Cd7Se6Br2 in P-4m2, No. 115
functional: r²SCAN+D4
total magnetic moment per formula unit: 0.00 μB

KAuNpS3 in Cmcm, No. 63
functional: r²SCAN+rVV10
total spin moment: 0.00 μB per formula unit

Be(BF4)2 in I4122
functional: r2SCAN
total magnetic moment: 0.00 μB/formula unit

Pb2InTe2Br in Cmcm, No. 63
functional: r²SCAN+rVV10
total magnetic moment per formula unit: 0.00 μB

BiMgSbO6 in P321, No. 150
functional: r²SCAN+rVV10
total spin moment: 0.00 μB/formula unit

PdGa15Ge4Sb8Te4 in Cm, No. 8
functional: r²SCAN+rVV10
net moment: 0.00 μB per formula unit

TiTaFeNi in F-43m, No. 216
functional: PBEsol
magnetic moment: 0.19 μB/formula unit

Sc3Fe2Si3 in Cmcm, No. 63
functional: r2SCAN
total spin moment: 0.00 μB per formula unit

Co3PtNi2Cu2Al8 in I4mm, No. 107
functional: PBEsol
remark: another spin order may be lower
magnetic moment per formula unit: 1.50 μB

MoNiAl in P-6m2, No. 187
functional: LDA (VWN)
remark: doubtful
total magnetic moment: 0.00 μB/formula unit

Rb4SrCl6 in R-3c, No. 167
functional: r²SCAN+rVV10
net moment: 0.00 μB per formula unit

FeMo3O6 in Pc, No. 7
functional: r²SCANh
magnetic moment: 2.0 μB per formula unit

YRuGaSb3 in P4/nmm
functional: r²SCAN+rVV10
magnetic moment: 0.00 μB/formula unit

K2SnAs2S6 in P-3, No. 147
functional: r²SCAN+rVV10
net magnetic moment: 0.00 μB per formula unit

Ti3Co3SiGe2 in P-6, No. 174
functional: r²SCAN+rVV10
remark: another spin order may be lower
total spin moment: 1.64 μB/formula unit

Mg(SCN)2 in C2/m, No. 12
functional: r2SCAN
magnetic moment: 0.00 μB/formula unit

Nb-1212 (Sr2GdCu2NbO8) in I4/mcm, No. 140
functional: r2SCAN
total spin moment: 0.00 μB/formula unit

Co3O4 in Fd-3m, No. 227
functional: mBJ
remark: other calculations of this phase find no net moment
total spin moment: 7.81 μB/formula unit

CaVO2 in R-3m, No. 166
functional: r²SCANh
total magnetic moment: 0.00 μB per formula unit

SrCaNi3 in P3m1, No. 156
functional: r²SCAN+rVV10
magnetic moment per formula unit: 0.59 μB

Co7Sn in Fm-3m, No. 225
functional: OFR2
remark: another spin order may be lower
magnetic moment: 10.44 μB per formula unit

Ru2ZrN3 in I4/mmm, No. 139
functional: PBEsol
remark: another spin order may be lower
magnetic moment: 1.18 μB/formula unit

CaLa2Os in Pnma, No. 62
functional: r2SCAN
total magnetic moment: 0.00 μB per formula unit

Ag2CoGe2Te5 in P2_1/c, No. 14
functional: r²SCAN+rVV10
remark: the magnetic order is undecided
total spin moment: 1.0 μB per formula unit

alpha′-NaV2O5
functional: r²SCAN+U
magnetic moment per formula unit: 0.00 μB

Gd12YCu3O24 in P-1
functional: HSE06
remark: the magnetic order is undecided
magnetic moment: 0.00 μB/formula unit

ZrBeP in P6_3/mmc, No. 194
functional: r2SCAN
net magnetic moment per formula unit: 0.00 μB

MnFeNi6 in P4/mmm, No. 123
functional: PBE
net moment: 9.69 μB per formula unit

RuSb2Te in P21/c
functional: r2SCAN
net magnetic moment: 0.00 μB/formula unit

Sr5C2Te in Cm
functional: r2SCAN
magnetic moment: 0.12 μB/formula unit

K2PtBr4 in P4/mmm, No. 123
functional: r²SCAN+rVV10
magnetic moment per formula unit: 0.00 μB

ScLuTi2O6 in P-3m1
functional: vdW-DF-C09
remark: another spin order may be lower
total magnetic moment per formula unit: 1.05 μB